[r2SCAN with HSE06 band edges] ZnAlAsSe [R3m]: p-type limit of EF − EV = 0.35 eV, n-type doping limit below the CBM = 0.47 eV
[r2SCAN+rVV10 with HSE06 band edges] SrIn2Se4 [Fddd]: p-type limit of EF − EV = 0.19 eV, n-type doping limit below the CBM = 0.01 eV
[r2SCAN+rVV10 with HSE06 band edges] AgCuCdSiTe4 [I-4] (remark: only lower bounds): p-type limit of EF − EV = 0.03 eV, n-type doping limit below the CBM = 0.80 eV
[r2SCAN with HSE06 band edges] scandium carbodiimide [R-3c]: p-type limit of EF − EV = 1.84 eV, n-type doping limit below the CBM = 0.73 eV
[r2SCAN with HSE06 band edges] ordered Ba0.75Sr0.25O [Cmmm]: p-type limit of EF − EV = 0.26 eV, n-type doping limit below the CBM = -0.33 eV
[r2SCAN with HSE06 band edges] Cu2HfTe3 [C2/m]: p-type limit of EF − EV = -0.72 eV, n-type doping limit below the CBM = 0.22 eV
[r2SCAN with HSE06 band edges] Ag2BeGeSe4 [I-4]: p-type limit of EF − EV = 0.08 eV, n-type doping limit below the CBM = 0.55 eV
[r2SCAN with HSE06 band edges] ordered In0.25Ga0.75N [Cm]: p-type limit of EF − EV = 0.41 eV, n-type doping limit below the CBM = -1.43 eV
[r2SCAN with HSE06 band edges] InGaO3 [R-3]: p-type limit of EF − EV = 1.38 eV, n-type doping limit below the CBM = -1.16 eV
[r2SCAN with HSE06 band edges] benitoite-type BaSi4O9 (remark: only lower bounds): p-type limit of EF − EV = 0.52 eV, n-type doping limit below the CBM = 0.67 eV
[r2SCAN+rVV10 with HSE06 band edges] Ag2HgSnTe3S [Cm]: p-type limit of EF − EV = 0.11 eV, n-type doping limit below the CBM = 0.04 eV
[r2SCAN with HSE06 band edges] zinc aluminate spinel [Fd-3m]: p-type limit of EF − EV = 1.84 eV, n-type doping limit below the CBM = 0.64 eV
[r2SCAN with HSE06 band edges] CaMg3(CO3)4 [R32] (remark: only lower bounds): p-type limit of EF − EV = 0.58 eV, n-type doping limit below the CBM = 2.38 eV